Calculated properties

formula & symmetry & system & method & result \\
\hline
As2I3PPb6 & C2/m, No. 12 & - & r2SCAN+rVV10 & average Bader volume per Pb atom 27.7 Å^3; average Bader volume per As atom 30.8 Å^3; average Bader volume per P atom 28.5 Å^3; average Bader volume per I atom 43.2 Å^3 \\
InGaN2 & Pc & neutral Ga vacancy (site 1 of 2), 32-atom cell & r2SCAN+D3(BJ)-ATM & total spin magnetic moment of the cell 3 Bohr magnetons; largest on-site spin moment 0.614 Bohr magnetons \\
Fe2MnO12P3 & C2/c, No. 15 & - & r2SCAN+U shifted to the HSE06 gap & calculated offset of the absorption onset above the band gap 0.07 eV; direct absorption edge (α = 10 μm⁻¹) 2.57 eV; 589 nm absorption coefficient due to k-conserving transitions 0.00 per μm; ideal solar cell efficiency for a 0.5 μm thick absorber with direct absorption only 15.9 % \\
alpha-Fe6Ga5(11-1) slab & - & outermost layer a half layer of Ga, subsurface Ga, Fe, Ga, Fe, 2 Ga and Fe and, on the other side, outermost layer Fe, subsurface a half layer of Ga and Fe & r2SCAN & mean surface energy γ 1.74 J/m^2; mean tensile surface stress averaged over in-plane directions 1.6 N/m \\